{"formula": "stephanite (Ag₅SbS₄)", "xc": "r²SCAN", "volume of the unit cell [Å³]": 850.0, "number of formula units Z": 4}
{"formula": "nickel monosilicide", "sg": "P6₃/mmc", "xc": "PET-OMat-S (machine-learned potential)", "conventional cell volume (4 atoms) [Å³]": 51.25, "volume per atom [Å³]": 12.81}
{"formula": "Sr2GaSiP", "sg": "P21/m", "xc": "r2SCAN+rVV10", "unit-cell volume [Å³]": 277.8, "number of atoms in the cell": 10, "volume per atom [Å³]": 27.78}
{"formula": "Ni₂TiAl", "sg": "Fm3̄m", "xc": "r2SCAN0", "unit cell volume (16 atoms) [Å³]": 197.4, "volume per atom [Å³]": 12.34}
{"formula": "ErRh3Si2", "sg": "Imma", "xc": "r²SCAN", "unit cell volume [Å³]": 373.2, "number of atoms in the cell": 24}
{"formula": "PdAl₂", "sg": "Fm3̄m", "xc": "GGA-PBEsol", "volume of the conventional unit cell [Å³]": 203.9, "number of formula units Z": 4, "volume per atom [Å³]": 16.99}
{"formula": "GaAl₂Sb₃", "sg": "P3m1", "xc": "GGA-PBE", "unit cell volume [Å³]": 181.0, "number of formula units Z": 1}
{"formula": "PbBiTe₄", "sg": "P3̄m1", "xc": "r2SCAN+rVV10", "volume of the conventional unit cell [Å³]": 411.2, "number of formula units Z": 2}
{"formula": "antifluorite dimagnesium germanide", "xc": "HSE", "cell volume V [Å³]": 259.6, "number of formula units Z": 4}
{"formula": "P₂TeS₈", "sg": "C2/m", "xc": "r2SCAN+D3(BJ)", "unit cell volume (Z = 2) [Å³]": 575.4}
{"formula": "YTiMoIr₂", "sg": "I4̄m2", "xc": "r²SCAN", "cell volume V (Z = 2) [Å³]": 192.3}
{"formula": "Sr₂MgNSb", "sg": "P4/mmm", "xc": "LDA", "volume of the unit cell (Z = 1) [Å³]": 113.4}
{"formula": "calcium fluorotitanate", "sg": "C2/m", "xc": "GGA-PBEsol", "cell volume V [Å³]": 278.2, "number of atoms in the cell": 16}
{"formula": "AgLuO₂", "sg": "I4₁/amd", "xc": "GGA-PBE", "unit cell volume (Z = 4) [Å³]": 226.4}
{"formula": "Ca2Mn4PbGe3", "sg": "Amm2", "xc": "GGA-PBEsol", "conventional cell volume [Å³]": 359.8, "number of formula units Z": 2}
{"formula": "SrSn₂", "sg": "P6/mmm", "xc": "PBEsol+D3(BJ)", "unit cell volume [Å³]": 89.53, "number of formula units Z": 1}
{"formula": "Hg1223", "sg": "P4/mmm", "xc": "r²SCAN", "cell volume (16 atoms) [Å³]": 237.8}
{"formula": "CdMg₃O₄", "sg": "Cm", "xc": "WC", "conventional cell volume [Å³]": 210.2, "number of formula units Z": 2}
{"formula": "V2O5", "sg": "P-1", "xc": "r²SCAN", "unit-cell volume [Å³]": 182.0, "number of formula units Z": 2, "volume per atom [Å³]": 13.00}
{"formula": "Pt5Cu4", "sg": "I4/mmm", "xc": "SG4", "unit cell volume (18 atoms) [Å³]": 243.7}
{"formula": "Ru₅Ni", "sg": "P6̄m2", "xc": "HSEsol", "cell volume V (6 atoms) [Å³]": 75.52}
{"formula": "Fe7Co4Pt3", "sg": "P4/mmm", "xc": "PET-OMat-S (machine-learned potential)", "conventional cell volume [Å³]": 175.8, "number of atoms in the cell": 14}
{"formula": "Co₃Mn₇O₁₁", "sg": "Pm", "xc": "r2SCAN+U", "volume of the unit cell [Å³]": 450.2, "number of atoms in the cell": 42}
{"formula": "Zr₅MnSb₉", "sg": "P4/n", "xc": "GGA-PBE", "unit-cell volume [Å³]": 710.4, "number of formula units Z": 2, "volume per atom [Å³]": 23.68}